{"compound": "monolayer MoₓW₁₋ₓTe₂ (x = 0.25) stacked on monolayer In2Se3-oct", "method": "r²SCAN+rVV10 with HSE06 band edges", "remark": "unreliable, as it has next to no gap; this method failed a lab check: barrier for holes", "valence band offset (In₂Se₃-oct relative to Mo₀.₂₅W₀.₇₅Te₂) [eV]": -1.773}
{"compound": "monolayer MoₓW₁₋ₓSe₂ (x = 0.75) stacked on monolayer molybdenum ditelluride", "method": "r²SCAN+rVV10 with HSE06 band edges", "remark": "this method failed a lab check: barrier for holes", "valence band offset (MoTe₂ relative to Mo₀.₇₅W₀.₂₅Se₂) [eV]": 0.437}
{"compound": "monolayer WSTe stacked on monolayer PtSSe", "method": "r²SCAN+rVV10 with HSE06 band edges", "remark": "this method failed a lab check: barrier for holes", "valence band offset (PtSSe relative to WSTe) [eV]": -1.299}
{"compound": "monolayer PtTeSe stacked on monolayer copper tungsten sulfide", "method": "r²SCAN+rVV10 with HSE06 band edges", "remark": "this method failed a lab check: barrier for holes", "valence band offset (Cu₂WS₄ relative to PtTeSe) [eV]": -0.695}
{"compound": "CH on CdI2", "method": "r²SCAN+rVV10 with HSE06 band edges", "remark": "this method failed a lab check: barrier for holes", "valence band offset (CdI₂ relative to CH) [eV]": -1.30}
{"compound": "Mo0.25W0.75Te2 on WTeS", "method": "r²SCAN+rVV10 with HSE06 band edges", "remark": "this method failed a lab check: barrier for holes", "valence band offset (WTeS relative to Mo₀.₂₅W₀.₇₅Te₂) [eV]": -1.119}
{"compound": "monolayer WSi₂N₄ stacked on monolayer zirconium nitride chloride", "method": "r²SCAN+rVV10 with HSE06 band edges", "remark": "this method failed a lab check: barrier for holes", "valence band offset (ZrNCl relative to WSi₂N₄) [eV]": -1.774}
{"compound": "monolayer antimonene stacked on monolayer mercuric iodide", "method": "r²SCAN+rVV10 with HSE06 band edges", "remark": "this method failed a lab check: barrier for holes", "valence band offset (HgI₂ relative to antimonene) [eV]": -1.461}